formula; space group; functional; remark; result
ScAlN₂; Pmmn; r2SCAN; -; "volume of the conventional unit cell 79.01 Å³; number of formula units Z 2"
ScPd; Pnma; r2SCAN; -; "volume of the conventional unit cell (8 atoms) 147.9 Å³; volume per atom 18.49 Å³"
AgVF₆; R-3m; r2SCAN; -; "volume of the conventional unit cell (hexagonal axes, Z = 3) 299.5 Å³; volume per atom 12.48 Å³"
USn3; Pm-3m; PBEsol; not the ground state; "volume of the conventional unit cell 93.69 Å³; number of formula units Z 1"